Simulation summary

| formula | space group | case | method | remark | surface energy [J/m2] |
|---|---|---|---|---|---|
| Pt₄BaB₄ | #87 | (001) face, 7.0 Å film | r2SCAN+SOC | doubtful: it includes the strain energy of another functional's geometry | 1.4 |
| WZn₂MgN₄ | #121 | (100) face, 11.7 Å film | r2SCAN+rVV10+SOC | doubtful: it includes the strain energy of another functional's geometry | 2.5 |
| ordered BaHf₀.₅Zr₀.₅O₃ | #225 | (110) face | DFT-r2SCAN | - | 1.4 |
| CuCa₂ | #62 | (101) face, top layer Ca, then Ca and Ca | r2SCAN+rVV10 | - | 0.6 |
| Ag₂CaS₂ | #164 | (112̄0) face, 4.1 Å film | DFT-HSE06 | - | 0.5 |
| ordered Cs₀.₂₅Na₀.₇₅Li₃SiO₄ | #87 | (001) face | DFT-r2SCAN | - | 0.7 |
| Hf2ZrNbN3 | R3m | (11-20) surface, 6.3 Å film | DFT-HSE06 | doubtful: it includes the strain energy of another functional's geometry | 2.3 |
| pyrite-type NiS2 | Pa-3 | (201) surface | DFT-r2SCAN | - | 0.8 |
| Se₉S | #152 | (101̄1) face | r2SCAN+rVV10 | may be polar | 0.2 |
| HgPb₂O₂Cl₂ | #12 | (110) face, 3.7 Å film | DFT-PBEsol | - | 0.2 |
| Y4In2Se7 | C2/m | (112) surface | r2SCAN+rVV10 | - | 0.7 |
| Ga₂NiBa | #166 | (112̄0) face, 4.1 Å film | DFT-PBEsol | - | 0.9 |
| Fe₂BiGdO₆ | #31 | (120) face | DFT-r2SCAN | - | 0.9 |
| L21 InCu₂Er | - | (100) face | DFT-PBEsol | - | 1.5 |
| Sn₃InBaCs₃ | #15 | (001) face | DFT-r2SCAN | may be polar | 0.3 |
| Bi₃SbTe₂ | #15 | (110) face | r2SCAN+rVV10 | - | 0.3 |
| AlZn₃Sc₂ | #194 | (101̄0) face, 4.5 Å film | DFT-r2SCAN | - | 1.4 |
| Nb₃NiS₆ | #182 | (0001) face | r2SCAN+rVV10 | - | 0.8 |
| MgHgO2 | C2/c | (001) surface, ending in O over MgHg | DFT-r2SCAN | - | 0.4 |
| Y₂SeS₂ | #62 | (301) face | DFT-r2SCAN | - | 0.7 |
| SnMgLi₂Se₄ | #121 | (101) face | r2SCAN+rVV10 | - | 0.6 |
| wilhelmkleinite (ZnFe₂As₂O₁₀H₂) | - | (011) face, top layer O, then a half-occupied layer of Zn and OH | r2SCAN+U | - | 0.7 |
| PdBa₄Sb₂ | #122 | (112) face | r2SCAN+rVV10 | - | 0.6 |
| TlEr | #221 | (110) face, 10.6 Å film | SevenNet-0 (machine-learned potential) | - | 0.6 |
| CrSi2 | Fddd | (111) surface, no spin | DFT-r2SCAN | may be polar | 2.2 |
| Sc3ZrTc8 | P3m1 | (01-13) surface | DFT-r2SCAN | - | 2.5 |
| As₂Te₃ | #185 | (101̄0) face | r2SCAN+rVV10 | - | 0.3 |
| ordered BiSe₀.₅S₁.₅ | #36 | (132) face | r2SCAN+rVV10 | - | 0.5 |
| Al₂Sr₃O₆ | #167 | (123̄2) face | DFT-r2SCAN | - | 1.3 |
| AuRa | #221 | (110) face | DFT-r2SCAN | - | 0.4 |
| Ta₂LaLi₂O₇ | #139 | (001) face, top layer a half-occupied layer of Li, then O | DFT-r2SCAN | - | 0.9 |
| SnAlBaH | #156 | (112̄0) face, 11.4 Å film | DFT-r2SCAN | - | 0.8 |